DFT results

With the study of adsorption in HSE06 (starting from r2SCAN's structures), we obtain for the (112) surface of ZrCuGe2 in P4/nmm, no. 129 an E_ads(H) from HSE06 of -0.69 eV, an E_ads of OH (HSE06) of -1.275 eV and a HSE06-calculated ΔE_H* − ΔE_OH* of 0.59 eV.